According to r²SCAN, HfTi4Nb in P21/m has a unit cell volume of 222.2 Å³ and a number of formula units Z of 2.
At the SevenNet-l3i5 (machine-learned potential) level, RuFe in Cmmm shows a unit cell volume of 49.21 Å³ and a number of formula units Z of 2.
At the r²SCAN level, rock-salt ZrO in Fm-3m shows a unit cell volume (8 atoms) of 95.70 Å³ and a volume per atom of 11.96 Å³.
At the r²SCAN level, Sc5RhAu4 in P4/mmm shows a unit cell volume of 188.7 Å³ and a number of formula units Z of 1.
At the GGA-PBE level, Au4TiS4 in I-42m shows a unit cell volume (Z = 2) of 400.4 Å³.
At the r2SCAN+U+rVV10 level, Cu2FeAlRh2O7 in R3m shows a unit cell volume (hexagonal axes) of 430.2 Å³, a number of formula units Z of 3 and a volume per atom of 11.03 Å³.
At the r²SCAN level, Hg3PbS2Se2 in Cmm2 shows a unit cell volume (16 atoms) of 460.0 Å³.
According to TM, Ba2Sb2O7 in Imma has a unit cell volume (Z = 4) of 653.1 Å³ and a volume per atom of 14.84 Å³.
At the GGA-PBEsol level, Ba2HfZrSb4 in P2/m shows a unit cell volume of 247.9 Å³ and a number of formula units Z of 1.
At the GGA-PBEsol level, SrCaPtAl in R3m shows a unit cell volume (hexagonal axes, 12 atoms) of 366.8 Å³ and a volume per atom of 30.57 Å³.
At the SevenNet-l3i5 (machine-learned potential) level, In3GaS3Se3 in R3 shows a unit cell volume (hexagonal axes) of 716.0 Å³ and a number of atoms in the cell of 30.
At the r²SCAN level, Heusler Cu2HfAl in Fm-3m shows a unit cell volume of 233.6 Å³ and a number of formula units Z of 4.